DFT results

At the PBEsol level, FeSc₆Sb₂ (space group #189) shows a density of electronic states g(E) within roughly 0.4 eV on either side of the Fermi level of 0.978 states/eV per atom.

At the r²SCAN level, Pd₂TmSi (space group #62) shows a mass density of 9.99 g cm⁻³, a formation energy ΔE_cp relative to the most competing phases of -9 meV atom⁻¹ and a density of states at the Fermi energy of 0.32 per eV per atom.

At the r²SCAN level, RbDyO2 (space group R-3m) (remark: 4f moments left out) shows a magnetic moment of 0.00 μ_B/atom.

At the r²SCAN level, TcLaPO (space group #129) (remark: the magnetic order is undecided) shows a largest site-resolved magnetic moment of 0.29 μ_B, a magnetic polarization J of 0.06 T, an absolute spin polarisation at the Fermi level of 14 % and a lowest energy among non-FM spin configurations, referenced to FM of 8 meV per magnetic atom.